Task: estimate the PET-OMat-S (machine-learned potential) result for AlAs6Ga3In2 in #1.
Answer: volume 26 Å³/atom

Q: What does r2SCAN give for BaMgNiGa2 in P4/mmm?
A: The interband ε2 (0.5 eV) is 28, the interband ε2 (0.75 eV) is 21, the interband ε2 (1 eV) is 18, the interband ε2 (1.25 eV) is 22, the interband ε2 (1.5 eV) is 22 and the interband ε2 (2 eV) is 27.

Task: estimate the r2SCAN+rVV10 result for C15H9ClO in #4.
Answer: electrons per atom (filled shells, C 2p) 2.8, band centre from the valence band top (filled shells, C 2p) -4.97 eV, electrons per atom (filled shells, H 1s) 0.7, band centre from the valence band top (filled shells, H 1s) -6.10 eV, electrons per atom (filled shells, O 2p) 4.6 and band centre from the valence band top (filled shells, O 2p) -3.57 eV

Q: What does r2SCAN give for CsTa3O6(SeO3)2 in P-3m1?
A: The electron mass (in the ab plane) is 0.80 m_e.

Q: What does r2SCAN give for Al2Co3 in #166?
A: The magnetic moment is 0.8 μB/atom.

Task: estimate the r2SCAN result for AuLa3Mg3Tl2 in #189.
Answer: interband ε2 (3 eV) 8.0 and interband ε2 (5 eV) 7.6

Task: estimate the r2SCAN+rVV10 with HSE06 band edges result for a vacancy on the sulfur sublattice in 3R-molybdenum disulfide in #160 (Wyckoff position 3a (0, 0, 0.42)).
Answer: transition level above valence band (0/-1) 0.94 eV and transition level below conduction band (0/-1) 0.48 eV

Q: What does r2SCAN give for PdTi2W in #123?
A: The shear modulus is 63 GPa and the Young's modulus is 168 GPa.

Task: estimate the r2SCAN and r2SCAN+U result for CoInO6Te in #149 (remark: signs depend on the cell's orientation).
Answer: ions' part of the Pockels coefficient (r22) 0.15 pm/V and ions' part of the Pockels coefficient (r41) -0.19 pm/V

Task: estimate the r2SCAN result for In2Rh2Y in #11.
Answer: absorption of a small sphere in water (400 to 700 nm) 19 μm²/μm³ and absorption of a small sphere in water (700 to 1350 nm) 6.4 μm²/μm³

Q: What does r2SCAN give for Al2La2Si in #63?
A: The states at the Fermi level is 0.40 per eV per atom.

Task: estimate the r2SCAN result for Os2TaAl in P-3m1.
Answer: magnetic moment 0.0 μB/atom

Q: What does HSE06 give for GeSi4Sn3 in #8 (ε_[100] = -3%, uniaxial) (remark: doubtful: the step to a band edge, which was taken from another method's bands, may not hold here)?
A: The calculated band gap is 0.3 eV.

Q: What does r2SCAN+rVV10 with HSE06 band edges give for iron replacing zinc in AlSbTeZn in #160?
A: The transition level above valence band (+1/0) is 0.09 eV, the transition level below conduction band (+1/0) is 1.96 eV, the transition level above valence band (0/-1) is 1.16 eV and the transition level below conduction band (0/-1) is 0.89 eV.

Q: What does r2SCAN+U give for O11PbV6 in #12?
A: The magnetic moment is 0.6 μB/atom.

Q: What does r2SCAN give for LaYPtZn in Amm2?
A: The resistivity times mean free path along worst axis is 22.5 ×10⁻¹⁶ Ω m².

Q: What does PET-OMAD-S (machine-learned potential) give for Pb2Se3TeZn2 in #6?
A: The lowest optical phonon at the zone centre (negative if imaginary) is 30.37 cm⁻¹.

Q: What does r2SCAN+rVV10 give for Ba2Rh2Sb in #15?
A: The field gradient Vzz (Ba) is -14.0 ×10²¹ V/m², the field gradient's asymmetry (Ba) is 0.83, the quadrupole coupling size (Ba) is 80.0 MHz, the highest NQR line (Ba) is 44.4 MHz, the field gradient Vzz (Rh) is -6.46 ×10²¹ V/m² and the field gradient's asymmetry (Rh) is 0.77.

Task: estimate the r2SCAN result for AgRh3Zr8 in #123.
Answer: mean interband ε2 from 800 to 2500 nm 44

Q: What does r2SCAN+rVV10 give for CrSe5V in #11?
A: The magnetic moment is 0.0 μB/atom.

Q: What does WC give for a rock-salt plutonium monoantimonide(001) slab (film 9.2 angstroms in thickness)?
A: The density of states within about 0.2 eV of the Fermi level is 5.237 states/eV per atom, the spin polarisation near the Fermi level is 96.92 % and the largest spin moment on one atom is 4.958 μB.

Q: What does r2SCAN+SOC give for electrons in CuSc5S8 in F-43m (remark: The undoped crystal's own electrons and holes change the coefficient by 10 μV/K or more up to 10¹⁸ per cm³ at 900 K, and the second set's often at heavier doping and lower temperature too. Those values hang on the gap, and on giving electrons and holes the same relaxation time. r2SCAN usually makes a gap too narrow. HSE06 gives these bands a gap of 2.09 eV)?
A: The Seebeck coefficient at 600 K (doping 1e+18 per cm³) is -652 μV/K, the Seebeck coefficient at 600 K (doping 1e+19 per cm³) is -454 μV/K, the Seebeck coefficient at 600 K (doping 1e+20 per cm³) is -260 μV/K and the Seebeck coefficient at 600 K (doping 1e+21 per cm³) is -98 μV/K.

Q: What does r2SCAN give for Al3NiSc2 in #194?
A: The elastic constant (C11) is 212 GPa, the elastic constant (C12) is 54.1 GPa, the elastic constant (C13) is 52.6 GPa, the elastic constant (C33) is 231 GPa and the elastic constant (C44) is 82.5 GPa.

Task: estimate the r2SCAN result for BaAu4Zn2 in I4/mmm.
Answer: mean Bader charge (Ba) 1.32 e, mean Bader charge (Au) -0.56 e and mean Bader charge (Zn) 0.46 e